Calculations on TiRuPt2Si5 (P3m1, No. 156) with DFT (r2SCAN) yield a unit-cell volume (Z = 1) of 143.2 Å³.

Calculations on LiVO2 (P63mc) with DFT (r2SCAN) yield a conventional cell volume (8 atoms) of 70.48 Å³.

With DFT (LDA), we obtain for MgCuNiIn (F-43m) a volume of the conventional unit cell of 225.8 Å³ and a number of formula units Z of 4.

With hybrid DFT (HSE06), we obtain for KInI3 (R3) a cell volume V (hexagonal axes) of 1374 Å³ and a number of atoms in the cell of 30.